We ran the RPA on formation and cohesion (on r²SCAN's orbitals) on Al1 O4 V2 (Fd-3m) and found that its E_f (RPA) is -2.72 eV atom⁻¹.